Computed values

GaCuCa (space group Pnma, no. 62) by r2SCAN -> mean energy of a set of vacancies 1.25 eV
B2 MgSc (space group Pm3̄m, no. 221) by r2SCAN -> mean energy of a set of vacancies 1.65 eV
Sn₁₂Cu₄Ni₈Zr₇Sc₅ (space group Cm, no. 8) by r2SCAN -> mean energy of a set of vacancies 2.60 eV